Computed values

MgV4O8 (Pm) | r2SCAN+U | calculated minimum direct energy gap 0.36 eV
HfZr2Se3Te3 (P3m1), under 4.5 GPa | r2SCAN+rVV10 | calculated electronic band gap 0.0 eV
GaN (gallium mononitride), Mg-Ca pair (Mg_Ga–Ca_Ga) | HSE (remark: the host may rearrange around Ca_Ga–Mg_Ga(+1); shallow levels aren't counted) | maximum stable charge 1 e
Im-3m Nb(111) on P63mc PbI2(0001) [4H polytype] | r2SCAN+rVV10 | shortest nearest-neighbor distance across the interface 2.87 Å
CrCoIr2 (Cmcm) | r²SCAN | EFG V_zz (Cr) -0.75 ×10²¹ V/m² | quadrupole asymmetry parameter for chromium 0.75 | absolute value of the nuclear quadrupole coupling constant of chromium 2.72 MHz | highest Cr NQR frequency 1.48 MHz | EFG V_zz (Co) 1.35 ×10²¹ V/m²
α-strontium metasilicate (C2/c), O self-interstitial (O_i) | r2SCAN with HSE06 band edges | ZPL of the conduction-band-to-defect transition (initial charge state -1) 3.29 eV | Franck–Condon relaxation energy on electron trapping by the -1 charge state 2.84 eV | average phonon energy for electron capture in charge state -1 58 meV | Huang–Rhys factor (lower bound) for electron capture in the -1 charge state 48.9 | classical barrier for nonradiative electron capture in the -1 charge state 0.02 eV
cubic TaN (100) on tetragonal HfO2 (101), coincidence cell 2 | r2SCAN+rVV10 (remark: this method failed a lab check: work of separation) | ideal work of separation 2.23 J/m^2
rutile ZnF2 (P42/mnm), Nd on Zn's site, in the growth that favours it most | r2SCAN with HSE06 band edges | defect formation energy at the valence band maximum (q = +1) -3.06 eV | defect formation energy at the valence band maximum (q = 0) 2.98 eV | defect formation energy at the valence band maximum (q = -1) 9.04 eV
NaNiPu2S4 (Cmcm) | r²SCAN | distance between the nearest nickel and sulfur atoms 2.29 Å | distance between the nearest plutonium and sulfur atoms 2.71 Å | distance between the nearest sodium and sulfur atoms 3.08 Å
Sc4Pt2In5 (P2/m) | r²SCAN | bulk modulus B_0 81 GPa
FeGa2Si (P63/mmc), at the lattice parameters of FeAl2Si | r²SCAN (remark: without LO-TO splitting) | ω_max(Γ) 383 1/cm
Ge2SeS3 (Cm), conduction electrons | r2SCAN + SOC | thermopower at 900 K for a doping level of 1e+18 cm⁻³ -580 μV K⁻¹ | thermopower at 900 K for a doping level of 1e+19 cm⁻³ -384 μV K⁻¹ | thermopower at 900 K for a doping level of 1e+20 cm⁻³ -199 μV K⁻¹ | thermopower at 900 K for a doping level of 1e+21 cm⁻³ -91 μV K⁻¹
MgZnPtO4 (Imma) | r2SCAN + SOC | undoped a-axis Seebeck coefficient at 900 K -569 μV K⁻¹ | intrinsic Seebeck coefficient along the b axis at 900 K -605 μV K⁻¹ | undoped c-axis Seebeck coefficient at 900 K -370 μV K⁻¹
Rb3Pb2Br3Cl4 (Imm2) | r2SCAN+rVV10 | calculated electronic band gap 2.7 eV
Y6C2NTe3 (C2/m), (0 1 0) slab, 16.9-Å-thick slab | SOGGA | vacuum work function 3.2 eV
Mg2Cd2HgTe5 (R3m) | r2SCAN+SOC | directional harmonic mean hole mass ⟨1/m_h*⟩⁻¹ 0.162 mₑ